Cs2HgSbBr6 (No. 225) by r2SCAN+rVV10 => net transport spin polarization along the majority-spin direction 0.00 %, r.m.s. velocity on the Fermi surface 7.00 10⁵ m/s, min. plasma freq. over all directions 2.60 eV, ρλ product 52.3 10⁻¹⁶ Ω m², minimum ρλ over the transport axes 52.3 10⁻¹⁶ Ω m², product of bulk resistivity and mean free path along the least favourable axis 52.3 10⁻¹⁶ Ω m²
HfTiN2 (No. 166) by r2SCAN meta-GGA => net transport spin polarization along the majority-spin direction 0.00 %, min. plasma freq. over all directions 6.27 eV, largest plasma energy ħω_p along any direction 7.31 eV, ρλ product 7.5 10⁻¹⁶ Ω m², minimum ρλ over the transport axes 7.0 10⁻¹⁶ Ω m², product of bulk resistivity and mean free path along the least favourable axis 8.7 10⁻¹⁶ Ω m²
YAl3Ge3 (R-3) by r2SCAN meta-GGA => net transport spin polarization along the majority-spin direction 0.00 %, min. plasma freq. over all directions 1.40 eV, largest plasma energy ħω_p along any direction 1.72 eV, ρλ product 86.8 10⁻¹⁶ Ω m², minimum ρλ over the transport axes 76.2 10⁻¹⁶ Ω m², product of bulk resistivity and mean free path along the least favourable axis 120.1 10⁻¹⁶ Ω m²
Ba2In2Bi3 (No. 12) by r2SCAN meta-GGA => net transport spin polarization along the majority-spin direction 0.00 %, min. plasma freq. over all directions 0.69 eV, largest plasma energy ħω_p along any direction 2.15 eV, ρλ product 85.2 10⁻¹⁶ Ω m², minimum ρλ over the transport axes 52.7 10⁻¹⁶ Ω m², product of bulk resistivity and mean free path along the least favourable axis 436.9 10⁻¹⁶ Ω m²
NdW6Se8 (No. 148) by r2SCAN+rVV10 => net transport spin polarization along the majority-spin direction 0.00 %, r.m.s. velocity on the Fermi surface 1.75 10⁵ m/s, min. plasma freq. over all directions 0.94 eV, ρλ product 49.2 10⁻¹⁶ Ω m², minimum ρλ over the transport axes 24.4 10⁻¹⁶ Ω m², product of bulk resistivity and mean free path along the least favourable axis 100.4 10⁻¹⁶ Ω m²
SbTe4 (No. 12) by r2SCAN meta-GGA => net transport spin polarization along the majority-spin direction 0.00 %, min. plasma freq. over all directions 4.05 eV, largest plasma energy ħω_p along any direction 5.32 eV, ρλ product 19.2 10⁻¹⁶ Ω m², minimum ρλ over the transport axes 15.8 10⁻¹⁶ Ω m², product of bulk resistivity and mean free path along the least favourable axis 22.6 10⁻¹⁶ Ω m²
TaNi3Pt4 (No. 139) by r2SCAN meta-GGA => net transport spin polarization along the majority-spin direction 0.00 %, min. plasma freq. over all directions 2.28 eV, largest plasma energy ħω_p along any direction 3.09 eV, ρλ product 17.9 10⁻¹⁶ Ω m², minimum ρλ over the transport axes 15.5 10⁻¹⁶ Ω m², product of bulk resistivity and mean free path along the least favourable axis 26.2 10⁻¹⁶ Ω m²
TiTa3C4 (No. 221) by r2SCAN meta-GGA => net transport spin polarization along the majority-spin direction 0.00 %, min. plasma freq. over all directions 7.21 eV, largest plasma energy ħω_p along any direction 7.21 eV, ρλ product 8.3 10⁻¹⁶ Ω m², minimum ρλ over the transport axes 8.3 10⁻¹⁶ Ω m², product of bulk resistivity and mean free path along the least favourable axis 8.3 10⁻¹⁶ Ω m²